Simulation summary

1. orthorhombic Sb₂SiO₅ in Cmc2₁: HSEsol unit cell volume 715.8 Å³, number of formula units Z 4
2. orthorhombic V₂MoN₃ in Immm: PBE volume of the unit cell (12 atoms) 110.8 Å³
3. tetragonal Ti₃AgGa₂ in P4/mmm: PBEsol cell volume (Z = 1) 92.91 Å³
4. monoclinic Ga₄B₂N₄AsP in Cm: r2SCAN unit-cell volume 285.1 Å³, number of atoms in the cell 24
5. trigonal Ti₃Se₅Te in P31m: rev-vdW-DF2 unit cell volume 201.7 Å³, number of atoms in the cell 9
6. monoclinic V₂Sn₃S₁₀ in C2/m: r2SCAN+D3(BJ) cell volume (30 atoms) 636.1 Å³
7. C6H15Cl3CuN2O in Pna21: r2SCAN+D3(BJ) unit cell volume 1064 Å³, number of formula units Z 4
8. tetragonal BaCuTeF in P4/nmm: PET-OMAD-S (machine-learned potential) volume of the conventional unit cell 178.0 Å³, number of atoms in the cell 8
9. trigonal SrMg₂N₂ in P-3m1: r2SCANh unit-cell volume (Z = 1) 71.20 Å³
10. orthorhombic CaBiFeO₄ in Pca2₁: r2SCAN+U cell volume V (Z = 4) 373.5 Å³, volume per atom 13.34 Å³
11. monoclinic SnSe in P2₁/m: rVV10 cell volume (4 atoms) 113.7 Å³
12. cubic La₂Sn₂O₇ in Fd-3m: r2SCAN unit cell volume 1235 Å³, number of formula units Z 8, volume per atom 14.03 Å³
13. orthorhombic SmCr₄Fe₂Ga₆ in Immm: PBE unit cell volume (Z = 2) 385.8 Å³
14. tetragonal WSi₈ in I4/mmm: MACE-MPA-0 (machine-learned potential) cell volume 240.6 Å³, number of atoms in the cell 18
15. CsRbSiTeSeS in C2/m: r2SCAN+rVV10 cell volume (Z = 4) 859.4 Å³, volume per atom 35.81 Å³
16. tetragonal ordered Mg₀.₅Hg₀.₅Se in P-4m2: MS0 volume of the unit cell 110.7 Å³, number of atoms in the cell 4, volume per atom 27.68 Å³
17. MnScTi2O6 in R3: r2SCAN unit-cell volume (hexagonal axes, Z = 3) 325.5 Å³
18. monoclinic TaSiC₂ in Pm: PET-MAD-S 1.6 (machine-learned potential) volume of the unit cell 243.8 Å³, number of atoms in the cell 20
19. ScIn3O6 in R3: PBEsol conventional cell volume (hexagonal axes) 374.9 Å³, number of atoms in the cell 30
20. orthorhombic TiGeO₄ in Cmmm: SevenNet-0+D3(BJ) (machine-learned potential) unit-cell volume 120.7 Å³, number of atoms in the cell 12
21. cubic K₃TlF₄ in Pm-3m: PBEsol unit cell volume 155.5 Å³, number of formula units Z 1, volume per atom 19.44 Å³
22. zinc-blende AlN: RPBE cell volume 87.42 Å³, number of formula units Z 4
23. monoclinic AlGa₂N₃ in Cm: PET-MAD-S 1.6 (machine-learned potential) volume of the unit cell 265.4 Å³, number of formula units Z 4
24. trigonal YAl₄BN₆ in P3m1: PBE conventional cell volume (Z = 1) 132.1 Å³